crystal & symmetry & method & theoretical electronic band gap [eV] \\
\hline
Sr$_{3}$Nb$_{2}$O$_{8}$ & R-3m & DD-r²SCANH & 7.1 \\